{"compound": "orthorhombic NbVAs", "space_group": "#62", "method": "r2SCAN", "field gradient Vzz (Nb) [×10²¹ V/m²]": -2.93, "field gradient's asymmetry (Nb)": 0.66, "quadrupole coupling size (Nb) [MHz]": 22.7, "highest NQR line (Nb) [MHz]": 3.65, "field gradient Vzz (V) [×10²¹ V/m²]": -2.50, "field gradient's asymmetry (V)": 0.67}
{"compound": "Cs2AgCdF6", "space_group": "I4/mmm", "method": "r2SCAN", "field gradient Vzz (Cs) [×10²¹ V/m²]": 1.71, "field gradient's asymmetry (Cs)": 0.00, "quadrupole coupling size (Cs) [MHz]": 0.141, "highest NQR line (Cs) [MHz]": 0.030, "field gradient Vzz (Ag) [×10²¹ V/m²]": -16.4, "field gradient's asymmetry (Ag)": 0.00}
{"compound": "orthorhombic Ca2Ru2Al", "space_group": "#71", "method": "r2SCAN", "field gradient Vzz (Ca) [×10²¹ V/m²]": -3.54, "field gradient's asymmetry (Ca)": 0.46, "quadrupole coupling size (Ca) [MHz]": 3.49, "highest NQR line (Ca) [MHz]": 0.731, "field gradient Vzz (Ru) [×10²¹ V/m²]": 9.83, "field gradient's asymmetry (Ru)": 0.27}
{"compound": "rhombohedral Na3CdIn3Br8", "space_group": "#166", "method": "r²SCAN+rVV10", "field gradient Vzz (In) [×10²¹ V/m²]": -2.77, "field gradient's asymmetry (In)": 0.40, "quadrupole coupling size (In) [MHz]": 51.7, "highest NQR line (In) [MHz]": 8.50}
{"compound": "tetragonal CaIr2GaP", "space_group": "#129", "method": "r2SCAN", "field gradient Vzz (Ca) [×10²¹ V/m²]": 1.72, "field gradient's asymmetry (Ca)": 0.00, "quadrupole coupling size (Ca) [MHz]": 1.69, "highest NQR line (Ca) [MHz]": 0.363, "field gradient Vzz (Ga) [×10²¹ V/m²]": -3.58, "field gradient's asymmetry (Ga)": 0.00}
{"compound": "Ca2HfPt7As3", "space_group": "I-4m2", "method": "r2SCAN", "field gradient Vzz (Ca) [×10²¹ V/m²]": 1.29, "field gradient's asymmetry (Ca)": 0.63, "quadrupole coupling size (Ca) [MHz]": 1.27, "highest NQR line (Ca) [MHz]": 0.261, "field gradient Vzz (Hf) [×10²¹ V/m²]": -2.57, "field gradient's asymmetry (Hf)": 0.00}
{"compound": "LaMgGa", "space_group": "P-62m", "method": "r2SCAN", "field gradient Vzz (La) [×10²¹ V/m²]": 11.4, "field gradient's asymmetry (La)": 0.53, "quadrupole coupling size (La) [MHz]": 56.7, "highest NQR line (La) [MHz]": 11.8, "field gradient Vzz (Mg) [×10²¹ V/m²]": -0.46, "field gradient's asymmetry (Mg)": 0.31}
{"compound": "triclinic NaCm(SO4)2", "space_group": "#2", "method": "r2SCAN", "field gradient Vzz (Na) [×10²¹ V/m²]": 0.83, "field gradient's asymmetry (Na)": 0.48, "quadrupole coupling size (Na) [MHz]": 2.08, "highest NQR line (Na) [MHz]": 1.08}